When the (10-17) surface of Zr2Mo2C3 (space group R-3m) is calculated with DFT-r2SCAN, the specific surface energy is 1.55 J m-2.

When the (10-2) surface of CaLaMgTaO6 (space group P21) is calculated with DFT-r2SCAN, the specific surface energy is 1.44 J m-2.

When the (112) surface of Ag3In(PO4)2 (space group C2/m) is calculated with DFT-r2SCAN, the specific surface energy is 0.62 J m-2.

When the (111) surface of MgAu (space group P42/mmc) is calculated with DFT-r2SCAN, the specific surface energy is 0.95 J m-2.

When the (01-15) surface of rhombohedral elemental phosphorus (P termination above P) is calculated with r2SCAN+rVV10, the specific surface energy is 0.39 J m-2.

We ran DFT-r2SCAN on the (001) surface of YIrZn (space group Pnma) and found that its specific surface energy is 1.48 J m-2.

When the (100) surface of Mg4P6N12Te (space group I-43m) is calculated with DFT-r2SCAN, the specific surface energy is 2.01 J m-2.

When the (101) surface of AgTiTaO5 (space group P-1) is calculated with DFT-r2SCAN, the specific surface energy is 0.65 J m-2.